Simulation summary

## R32 Ga7Te10(01-12)/F-43m CdSe(110) heterojunction
r²SCAN+rVV10 with HSE06 band edges results
valence band step from CdSe to Ga7Te10: 0.76 eV
conduction band step from CdSe to Ga7Te10: 0.86 eV

## Pnma SrCaSi(100) on P42/nmc HfO2(100)
r²SCAN+rVV10 with HSE06 band edges results
valence band step from HfO2 to SrCaSi: 4.32 eV
conduction band step from HfO2 to SrCaSi: -1.15 eV

## Pnma MoO3(100) on Pnnm CaCl2(110)
r²SCAN+rVV10 with HSE06 band edges results
valence band step from CaCl2 to MoO3: -1.54 eV
conduction band step from CaCl2 to MoO3: -5.38 eV

## F-43m CuI(110)/I-42d CuInSe2(110) heterojunction
r²SCAN+rVV10 with HSE06 band edges results
remark: not checked against measurements
valence band step from CuInSe2 to CuI: -0.03 eV
conduction band step from CuInSe2 to CuI: 1.78 eV

## P213 RuSi(110) on Fd-3m Si(110)
r²SCAN+rVV10 with HSE06 band edges results
valence band step from Si to RuSi: 0.33 eV
conduction band step from Si to RuSi: -0.09 eV

## P63/mmc InSe(0001) on P41212 SiO2(001)
r²SCAN+rVV10 with HSE06 band edges results
valence band step from SiO2 to InSe: 3.14 eV
conduction band step from SiO2 to InSe: -3.29 eV

## F-43m GaN(110)/Ia-3 Y2O3(110) heterojunction
r²SCAN+rVV10 with HSE06 band edges results
valence band step from Y2O3 to GaN: 1.50 eV
conduction band step from Y2O3 to GaN: -1.18 eV

## Pnma MoO3(100)/P-1 CaGe2O5(100) heterojunction
r²SCAN+rVV10 with HSE06 band edges results
valence band step from CaGe2O5 to MoO3: -0.942 eV
conduction band step from CaGe2O5 to MoO3: -2.41 eV

## P63/mmc InSe(0001) on P63/mmc MoS2(0001)
r²SCAN+rVV10 with HSE06 band edges results
valence band step from MoS2 to InSe: 0.0194 eV
conduction band step from MoS2 to InSe: -0.305 eV

## I4_1/a CaZnF4(101)/C2/c BiVO4(11-1) heterojunction, lattice match 2
r²SCAN+rVV10 with HSE06 band edges results
valence band step from BiVO4 to CaZnF4: -2.64 eV
conduction band step from BiVO4 to CaZnF4: 2.04 eV

## Pnma Li3PO4(100)/P-3m1 BaMg2Bi2(10-11) heterojunction
r²SCAN+rVV10 with HSE06 band edges results
valence band step from BaMg2Bi2 to Li3PO4: -5.06 eV
conduction band step from BaMg2Bi2 to Li3PO4: 2.34 eV

## F-43m ZnTe(110)/I-42d CuAlTe2(110) heterojunction, lattice match 2
r²SCAN+rVV10 with HSE06 band edges results
remark: this method missed its lab check
valence band step from CuAlTe2 to ZnTe: -0.09 eV
conduction band step from CuAlTe2 to ZnTe: -0.17 eV